Compound	Space group	Theory	Maximum Drude plasma frequency [eV]	Maximum-to-median ratio of the three principal plasma frequencies
monoclinic La6Ge2I7	C2/m, monoclinic	r2SCAN+rVV10	2.83	3.2
orthorhombic potassium palladium hydride K2PdH3	Cmcm, orthorhombic	r2SCAN+rVV10	3.44	1.3
Zr3Ge	I-42m	r2SCAN+rVV10	2.03	1.3
orthorhombic praseodymium rhodium iridium boride PrRh2IrB2	Cccm, orthorhombic	r2SCAN+rVV10	6.67	2.2
hexagonal Ba-Sr-Ir-Pt compound Ba3SrIrPt3	P6_3/mmc, hexagonal	r2SCAN+rVV10	4.17	2.8
hexagonal tungsten bronze W3KO9	P6/mmm, hexagonal	r2SCAN+rVV10	4.76	1.7